With r²SCAN shifted to the HSE06 gap, we obtain for Mg<sub>2</sub>PuIrO<sub>8</sub> (Cmmm, #65) a real part of the refractive index for E ∥ a at 589 nm of 3.20, an index of refraction along b at a wavelength of 589 nm of 2.20 and a refractive index along the c axis at 589 nm of 2.61.
With r²SCAN+rVV10 shifted to the HSE06 gap, we obtain for VTc<sub>2</sub>O<sub>9</sub> (Cmc2<sub>1</sub>, #36) a real part of the refractive index for E ∥ a at 589 nm of 4.00, an index of refraction along b at a wavelength of 589 nm of 2.56 and a refractive index along the c axis at 589 nm of 2.32.